First-principles data

[SevenNet-l3i5 (machine-learned potential)] BaSrGa4O8 (barium strontium gallium oxide) [F-43m, cubic]: cell volume V = 765.8 Å³, number of formula units Z = 4
[DFT (r2SCAN)] Sr2GaTaO6 (strontium gallium tantalate) [I4/m, tetragonal]: unit cell volume = 245.2 Å³, number of atoms in the cell = 20
[DFT-PBEsol] SrMnSi (strontium manganese silicide) [P4/nmm, tetragonal]: unit cell volume = 138.8 Å³, number of atoms in the cell = 6, volume per atom = 23.14 Å³
[PET-MAD-S 1.6+D3(BJ) (machine-learned potential)] cubic double perovskite cesium silver indium bromide: cell volume (40 atoms) = 1321 Å³
[PET-MAD-S 1.6+D3(BJ) (machine-learned potential)] β-GaSe [P63/mmc]: unit cell volume (8 atoms) = 195.3 Å³
[r2SCAN+rVV10] C5H7Br3N2 [P2_1/c, monoclinic]: unit cell volume = 859.5 Å³, number of atoms in the cell = 68, volume per atom = 12.64 Å³
[DFT-PBEsol] Pd5Au3 [I4/mmm]: unit cell volume (Z = 2) = 246.5 Å³
[DFT (r2SCAN)] CaB2 (calcium diboride) [P6/mmm, hexagonal]: cell volume V (Z = 1) = 36.54 Å³, volume per atom = 12.18 Å³
[DFT (r2SCAN)] SrFe7Sc15InS32 [R3m]: unit cell volume (hexagonal axes) = 3558 Å³, number of formula units Z = 3, volume per atom = 21.18 Å³
[hybrid DFT (HSE06)] Sr4P2ClBr [P2/m, monoclinic]: unit cell volume = 249.7 Å³, number of formula units Z = 1, volume per atom = 31.21 Å³
[DFT-PBEsol] ZrGeSiN4 [I2_12_12_1, orthorhombic]: volume of the conventional unit cell = 310.0 Å³, number of formula units Z = 4
[SevenNet-l3i5 (machine-learned potential)] InGaAl2As2Sb2 [Pm]: volume of the unit cell = 226.8 Å³, number of atoms in the cell = 8
[DFT (r2SCAN)] intermetallic Ti2V2W2Zn [P4/mmm, tetragonal]: cell volume = 210.4 Å³, number of atoms in the cell = 14, volume per atom = 15.03 Å³
[PET-OMat-S (machine-learned potential)] intermetallic MoIr7 [P-6m2, hexagonal]: cell volume V = 116.8 Å³, number of formula units Z = 1
[DFT-PBEsol] ordered Cd0.75Hg0.25SbAs [R3m, rhombohedral]: unit cell volume (hexagonal axes, 36 atoms) = 879.5 Å³
[SevenNet-0 (machine-learned potential)] CsKAsF6 [P3m1, trigonal]: conventional cell volume = 173.0 Å³, number of formula units Z = 1
[DFT-PBEsol] BaIrO3 [Pm-3m]: conventional cell volume (5 atoms) = 64.58 Å³
[DFT-PBEsol] Ge3N2O3 [Cmc2_1, orthorhombic]: conventional cell volume = 347.3 Å³, number of formula units Z = 4
[DFT (LDA)] intermetallic ScNi4Au [F-43m, cubic]: conventional cell volume = 295.1 Å³, number of formula units Z = 4
[DFT-PBE] GaAs (gallium(III) arsenide): unit cell volume (8 atoms) = 189.9 Å³
[DFT (r2SCAN)] Cu3Si3B2 [P1, triclinic]: unit cell volume = 644.2 Å³, number of formula units Z = 6, volume per atom = 13.42 Å³
[DFT-PBE] α-Sn [Fd-3m]: cell volume (8 atoms) = 294.9 Å³, volume per atom = 36.87 Å³
[PBEsol+D3] ordered Mg0.25Zn0.75Se0.5Te0.5 [Cmm2, orthorhombic]: unit cell volume (16 atoms) = 417.5 Å³, volume per atom = 26.09 Å³
[rev-vdW-DF2] PbHgSe2 (lead mercury selenide) [R3m, rhombohedral]: unit cell volume (hexagonal axes, Z = 3) = 396.8 Å³
[HSE06+D3] C28H2O10N28S4 [C2/m, monoclinic]: cell volume (Z = 2) = 1863 Å³, volume per atom = 12.94 Å³
[PET-OMat-S (machine-learned potential)] intermetallic PtCuNi [F-43m, cubic]: unit cell volume = 177.5 Å³, number of atoms in the cell = 12, volume per atom = 14.79 Å³
[PET-MAD-S 1.6 (machine-learned potential)] BeZn5Se6 (beryllium zinc selenide) [P3m1, trigonal]: unit cell volume (Z = 1) = 262.3 Å³, volume per atom = 21.86 Å³
[HISS] intermetallic Hf2ZrGa3Al6 [Fmmm, orthorhombic]: volume of the conventional unit cell = 822.3 Å³, number of atoms in the cell = 48
[DFT (LDA)] intermetallic HgPt3Al8 [Pm-3m, cubic]: volume of the conventional unit cell (12 atoms) = 209.5 Å³, volume per atom = 17.46 Å³
[DFT (r2SCAN)] V6IrSi (vanadium iridium silicide) [F4_132, cubic]: unit-cell volume (64 atoms) = 837.8 Å³, volume per atom = 13.09 Å³
[r2SCAN+rVV10] PdSeO4 (palladium selenate) [C2/c, monoclinic]: volume of the unit cell = 338.2 Å³, number of formula units Z = 4, volume per atom = 14.09 Å³
[MACE-MPA-0 (machine-learned potential)] tetragonal CsAuCl3 perovskite: cell volume V = 662.0 Å³, number of atoms in the cell = 20